First-principles data

When BiSbS<sub>3</sub> (space group C2/m) is calculated with r2SCAN+D3(BJ), the mean electron mass is 0.20 m_e.
We ran DD-r2SCANH with spin-orbit coupling on NaTl<sub>2</sub>AlF<sub>6</sub> (space group Fm-3m) and found that its calculated band gap is 7.0 eV.
We ran optB88-vdW on CdIn (space group Fd-3m) and found that its volume is 26 Å³/atom.
We ran r2SCAN+rVV10 on K<sub>3</sub>Au<sub>3</sub>Bi<sub>2</sub> (space group Pmmn) and found that its density is 7.03 g/cm³, its energy above competing phases is 77 meV/atom and its cohesive energy is 2.74 eV/atom.
When a freestanding sheet of TiSnS<sub>2</sub>Se<sub>2</sub> (space group Pm) (1-layer slab) is calculated with PBE+D3(BJ), the cleavage energy is 0.4 J/m2.
When chenite (Pb<sub>4</sub>Cu(SO<sub>4</sub>)<sub>2</sub>(OH)<sub>6</sub>) is calculated with r2SCAN+rVV10 (remark: the magnetic order is undecided), the largest atomic moment is 0.70 μB, the magnetisation is 0.04 T and the lead of parallel spins over the best other order is 0.0 meV per magnetic atom.
When TiSnO4 (space group P2/c) (temperature: 300) is calculated with Boltzmann equation in PET-MAD, on a structure that the potential relaxed and DFT didn't, the mean lattice thermal conductivity at 300 K by the Boltzmann equation in a learned potential is 10.79 W/(m K), the lattice thermal conductivity in its best direction at 300 K by the Boltzmann equation in a learned potential is 12.97 W/(m K), the lattice thermal conductivity in its worst direction at 300 K by the Boltzmann equation in a learned potential is 8.53 W/(m K), the ratio of the best direction's lattice thermal conductivity to the worst's at 300 K by the Boltzmann equation in a learned potential is 1.52, the mean lattice thermal conductivity with one isotope of each element at 300 K by the Boltzmann equation in a learned potential is 10.93 W/(m K) and the mean width of the phonons, as a share of their frequency, at 300 K by the Boltzmann equation in a learned potential is 1.7 %.
We ran r2SCAN, on the structure from r2SCAN+rVV10 on Tl<sub>4</sub>Sn<sub>3</sub>Se<sub>5</sub> (space group P1) and found that its electronic permittivity in r2SCAN is 11.95.